Simulation summary

r2SCAN+rVV10 predicts that K3US4 (#13) has a first-neighbor distance r(U–S) of 2.55 Å and a first-neighbor distance r(K–S) of 3.04 Å. hybrid DFT (HSE06) gives Pt2ZrGe (#63) a calculated band gap Eg of 0.00 eV. DFT (r2SCAN) predicts that Nb2Rh3Pt (#65) has a lightness in the CIE L*a*b* color space of 83, an a* of 0.00, a CIELAB yellow-blue coordinate b* of 1 and a CIE 1976 a,b chroma of 1. DFT (PBEsol) gives Sn2Pb3Se2Te3 (#160) (-0.8% [1-100] uniaxial strain) a strain energy of 0.330 meV/atom and a uniaxial tensile stress (negative in compression) of -0.430 GPa. DFT (r2SCAN) predicts that La3Cu2Au (P-3m1) (remark: metallic, and in good metals electrons carry most of the heat) has a K/μ of 3.02, a longitudinal wave speed cL of 3.29 km s⁻¹, a transverse sound velocity of 1.58 km s⁻¹, an average speed of sound of 1.77 km s⁻¹, a Debye temperature θD of 180 K and a theoretical minimum κL of 0.42 W/(m K). r2SCAN+rVV10 gives trigonal Ta2N (10-10) grown on orthorhombic Ca3Ti2O7 (110) a d_min (film–substrate) of 1.92 Å and an interfacial dipole of 1.17 eV. DFT (r2SCAN) predicts that HfTiBiAs (#187) has a calculated band gap Eg of 0.00 eV. r2SCAN+rVV10 and HSE06 gives C12H10MnN2O6 (#15) a static dielectric constant κ of 4.4.